Computed values

* monoclinic AgBi [P2₁/m]: r2SCAN+rVV10 free-carrier plasma energy without interband screening 7.36 eV, minimum unscreened plasma energy over polarizations 7.16 eV, lowest plasmon frequency 10.62 eV, −ε′/ε″ (633 nm) 0.66, solar energy absorption of an opaque layer 27 %, visible transmittance T_vis at a film thickness of 10 nm 22 %
* LaPdAu2 [Pmmn]: DFT-r2SCAN free-carrier plasma energy without interband screening 4.22 eV, minimum unscreened plasma energy over polarizations 3.60 eV, lowest plasmon frequency 11.70 eV, −ε′/ε″ (633 nm) 0.10, solar energy absorption of an opaque layer 47 %, visible transmittance T_vis at a film thickness of 10 nm 35 %
* Th2Au3Zn [Imm2]: DFT-r2SCAN free-carrier plasma energy without interband screening 3.99 eV, minimum unscreened plasma energy over polarizations 3.32 eV, lowest plasmon frequency 13.35 eV, −ε′/ε″ (633 nm) 0.37, solar energy absorption of an opaque layer 37 %, visible transmittance T_vis at a film thickness of 10 nm 26 %
* tetragonal Y₂Ni₄RhSi₃ [P4̄m2]: DFT-r2SCAN free-carrier plasma energy without interband screening 4.32 eV, minimum unscreened plasma energy over polarizations 2.66 eV, lowest plasmon frequency 16.53 eV, −ε′/ε″ (633 nm) 0.21, solar energy absorption of an opaque layer 39 %, visible transmittance T_vis at a film thickness of 10 nm 29 %
* monoclinic Ir₂Al₈Si [C2/m]: DFT-r2SCAN free-carrier plasma energy without interband screening 4.27 eV, minimum unscreened plasma energy over polarizations 3.89 eV, lowest plasmon frequency 18.86 eV, solar energy absorption of an opaque layer 45 %, visible transmittance T_vis at a film thickness of 10 nm 15 %, width of the hyperbolic frequency range 0.00 eV
* orthorhombic Ba₂PtIn [Amm2]: DFT-r2SCAN free-carrier plasma energy without interband screening 3.06 eV, minimum unscreened plasma energy over polarizations 1.76 eV, lowest plasmon frequency 6.67 eV, −ε′/ε″ (633 nm) 0.00, solar energy absorption of an opaque layer 49 %, visible transmittance T_vis at a film thickness of 10 nm 40 %
* MgMn2AuN [P4/mmm]: DFT-r2SCAN free-carrier plasma energy without interband screening 5.24 eV, minimum unscreened plasma energy over polarizations 4.98 eV, lowest plasmon frequency 8.91 eV, −ε′/ε″ (633 nm) 0.02, solar energy absorption of an opaque layer 44 %, visible transmittance T_vis at a film thickness of 10 nm 37 %
* tetragonal HfPd₂Zn [I4/mmm]: DFT-r2SCAN free-carrier plasma energy without interband screening 2.47 eV, minimum unscreened plasma energy over polarizations 2.27 eV, lowest plasmon frequency 13.04 eV, solar energy absorption of an opaque layer 47 %, visible transmittance T_vis at a film thickness of 10 nm 22 %, width of the hyperbolic frequency range 0.00 eV
* triclinic Mg₅Al [P1]: DFT-r2SCAN free-carrier plasma energy without interband screening 6.95 eV, minimum unscreened plasma energy over polarizations 6.61 eV, lowest plasmon frequency 11.69 eV, −ε′/ε″ (633 nm) 2.7, solar energy absorption of an opaque layer 11 %, visible transmittance T_vis at a film thickness of 10 nm 20 %
* orthorhombic SrAuSn₃ [Cmmm]: DFT-r2SCAN free-carrier plasma energy without interband screening 4.23 eV, minimum unscreened plasma energy over polarizations 2.45 eV, lowest plasmon frequency 11.96 eV, −ε′/ε″ (633 nm) 0.18, solar energy absorption of an opaque layer 37 %, visible transmittance T_vis at a film thickness of 10 nm 25 %
* rhombohedral Cu₂TeSe [R3m]: DFT-r2SCAN free-carrier plasma energy without interband screening 5.33 eV, minimum unscreened plasma energy over polarizations 4.96 eV, lowest plasmon frequency 2.54 eV, energy width of the transparent range above the plasmon 0.00 eV, −ε′/ε″ (633 nm) 3.2, solar energy absorption of an opaque layer 29 %
* Ta3Rh [Pm-3n]: DFT-r2SCAN free-carrier plasma energy without interband screening 3.75 eV, lowest plasmon frequency 10.47 eV, solar energy absorption of an opaque layer 35 %, visible transmittance T_vis at a film thickness of 10 nm 10 %, average interband contribution to Im(ε) in the 800–2500 nm range 56
* rhombohedral Sc₄MgRh₂Zn [R3̄m]: DFT-r2SCAN free-carrier plasma energy without interband screening 3.84 eV, minimum unscreened plasma energy over polarizations 3.65 eV, lowest plasmon frequency 13.14 eV, solar energy absorption of an opaque layer 46 %, visible transmittance T_vis at a film thickness of 10 nm 42 %, width of the hyperbolic frequency range 0.00 eV
* orthorhombic LaNiSn₂ [Cmcm]: DFT-r2SCAN free-carrier plasma energy without interband screening 4.00 eV, minimum unscreened plasma energy over polarizations 3.39 eV, lowest plasmon frequency 13.69 eV, solar energy absorption of an opaque layer 48 %, visible transmittance T_vis at a film thickness of 10 nm 29 %, width of the hyperbolic frequency range 0.00 eV
* monoclinic Sr₃CaPd [C2/m]: DFT-r2SCAN free-carrier plasma energy without interband screening 2.24 eV, minimum unscreened plasma energy over polarizations 1.91 eV, lowest plasmon frequency 4.92 eV, energy width of the transparent range above the plasmon 0.00 eV, −ε′/ε″ (633 nm) 1.4, solar energy absorption of an opaque layer 34 %
* orthorhombic LaNi₂Al [Pmma]: DFT-r2SCAN free-carrier plasma energy without interband screening 3.72 eV, minimum unscreened plasma energy over polarizations 3.42 eV, lowest plasmon frequency 12.43 eV, −ε′/ε″ (633 nm) 0.18, solar energy absorption of an opaque layer 39 %, visible transmittance T_vis at a film thickness of 10 nm 28 %
* VMo2B2 [P4/mbm]: DFT-r2SCAN free-carrier plasma energy without interband screening 4.58 eV, minimum unscreened plasma energy over polarizations 3.42 eV, solar energy absorption of an opaque layer 39 %, visible transmittance T_vis at a film thickness of 10 nm 18 %, width of the hyperbolic frequency range 0.00 eV, average interband contribution to Im(ε) in the 800–2500 nm range 45
* Sr6Pd2Zn [P-31m]: DFT-r2SCAN free-carrier plasma energy without interband screening 1.96 eV, minimum unscreened plasma energy over polarizations 1.87 eV, lowest plasmon frequency 5.05 eV, −ε′/ε″ (633 nm) 1.1, solar energy absorption of an opaque layer 38 %, visible transmittance T_vis at a film thickness of 10 nm 55 %
* MgRhSn2 [Cmcm]: DFT-r2SCAN free-carrier plasma energy without interband screening 4.37 eV, minimum unscreened plasma energy over polarizations 3.66 eV, lowest plasmon frequency 15.40 eV, solar energy absorption of an opaque layer 44 %, visible transmittance T_vis at a film thickness of 10 nm 21 %, width of the hyperbolic frequency range 0.00 eV
* cubic Sc₃SnN [Pm3̄m]: DFT-r2SCAN free-carrier plasma energy without interband screening 3.71 eV, lowest plasmon frequency 14.83 eV, −ε′/ε″ (633 nm) 0.02, solar energy absorption of an opaque layer 53 %, visible transmittance T_vis at a film thickness of 10 nm 46 %, average interband contribution to Im(ε) in the 800–2500 nm range 18
* monoclinic La₃Cu₂Si₄ [C2/m]: DFT-r2SCAN free-carrier plasma energy without interband screening 3.11 eV, minimum unscreened plasma energy over polarizations 2.23 eV, lowest plasmon frequency 13.91 eV, solar energy absorption of an opaque layer 46 %, visible transmittance T_vis at a film thickness of 10 nm 25 %, width of the hyperbolic frequency range 0.00 eV
* orthorhombic LaAgSi [Immm]: DFT-r2SCAN free-carrier plasma energy without interband screening 1.75 eV, minimum unscreened plasma energy over polarizations 1.44 eV, lowest plasmon frequency 12.73 eV, solar energy absorption of an opaque layer 50 %, visible transmittance T_vis at a film thickness of 10 nm 28 %, width of the hyperbolic frequency range 0.00 eV
* orthorhombic LaNi₅Si₂ [Immm]: DFT-r2SCAN free-carrier plasma energy without interband screening 3.18 eV, minimum unscreened plasma energy over polarizations 2.56 eV, lowest plasmon frequency 15.52 eV, −ε′/ε″ (633 nm) 0.37, solar energy absorption of an opaque layer 39 %, visible transmittance T_vis at a film thickness of 10 nm 30 %
* hexagonal CrRhAs [P6̄2m]: DFT-r2SCAN free-carrier plasma energy without interband screening 1.78 eV, lowest plasmon frequency 21.61 eV, solar energy absorption of an opaque layer 48 %, visible transmittance T_vis at a film thickness of 10 nm 24 %, average interband contribution to Im(ε) in the 800–2500 nm range 31
* orthorhombic SrAu₄Ga [Cmcm]: DFT-r2SCAN free-carrier plasma energy without interband screening 5.05 eV, minimum unscreened plasma energy over polarizations 4.17 eV, lowest plasmon frequency 11.44 eV, −ε′/ε″ (633 nm) 1.0, solar energy absorption of an opaque layer 27 %, visible transmittance T_vis at a film thickness of 10 nm 29 %
* ZrIrPdSn [F-43m]: DFT-r2SCAN free-carrier plasma energy without interband screening 4.13 eV, lowest plasmon frequency 14.40 eV, solar energy absorption of an opaque layer 50 %, visible transmittance T_vis at a film thickness of 10 nm 25 %, average interband contribution to Im(ε) in the 800–2500 nm range 20
* orthorhombic Pd₃Bi₂As [Cmc2₁]: DFT-r2SCAN free-carrier plasma energy without interband screening 3.60 eV, minimum unscreened plasma energy over polarizations 2.90 eV, lowest plasmon frequency 16.65 eV, −ε′/ε″ (633 nm) 0.34, solar energy absorption of an opaque layer 34 %, visible transmittance T_vis at a film thickness of 10 nm 19 %
* rhombohedral La₃Mg₇In₂ [R3̄m]: DFT-r2SCAN free-carrier plasma energy without interband screening 3.02 eV, minimum unscreened plasma energy over polarizations 2.92 eV, lowest plasmon frequency 10.79 eV, −ε′/ε″ (633 nm) 0.64, solar energy absorption of an opaque layer 34 %, visible transmittance T_vis at a film thickness of 10 nm 25 %
* tetragonal Ni₂PtZn₄ [I4/mmm]: DFT-r2SCAN free-carrier plasma energy without interband screening 4.69 eV, minimum unscreened plasma energy over polarizations 3.90 eV, lowest plasmon frequency 12.73 eV, −ε′/ε″ (633 nm) 0.89, solar energy absorption of an opaque layer 35 %, visible transmittance T_vis at a film thickness of 10 nm 35 %
* orthorhombic BaSrPd₁₀ [Pmmm]: DFT-r2SCAN free-carrier plasma energy without interband screening 4.21 eV, minimum unscreened plasma energy over polarizations 3.75 eV, lowest plasmon frequency 7.40 eV, −ε′/ε″ (633 nm) 0.47, solar energy absorption of an opaque layer 38 %, visible transmittance T_vis at a film thickness of 10 nm 28 %
* tetragonal Hf₂NiPd₃ [P4mm]: DFT-r2SCAN free-carrier plasma energy without interband screening 4.44 eV, minimum unscreened plasma energy over polarizations 3.35 eV, lowest plasmon frequency 11.36 eV, solar energy absorption of an opaque layer 50 %, visible transmittance T_vis at a film thickness of 10 nm 38 %, width of the hyperbolic frequency range 0.00 eV
* tetragonal CaMo₂Si₂C [P4/mmm]: DFT-r2SCAN free-carrier plasma energy without interband screening 3.67 eV, minimum unscreened plasma energy over polarizations 2.65 eV, lowest plasmon frequency 18.56 eV, −ε′/ε″ (633 nm) 0.03, solar energy absorption of an opaque layer 46 %, visible transmittance T_vis at a film thickness of 10 nm 23 %